Simulation summary

When Al5ZnNi6 [Cmmm, orthorhombic] is calculated with r²SCAN, the energy above hull (E_hull) is 1 meV/atom, the cohesive energy is 4.55 eV atom⁻¹, the total density of states (TDOS) at EF is 0.43 per eV per atom, the Sommerfeld parameter γ from the bare DOS at EF is 12.2 mJ/(mol K²) and the ρ is 6.53 g/cm^3.
We ran r²SCAN on ZnCo2C [R-3m, rhombohedral] and found that its energy above hull (E_hull) is 194 meV/atom, its cohesive energy is 4.47 eV atom⁻¹, its total density of states (TDOS) at EF is 0.37 per eV per atom, its Sommerfeld parameter γ from the bare DOS at EF is 3.52 mJ/(mol K²) and its ρ is 7.97 g/cm^3.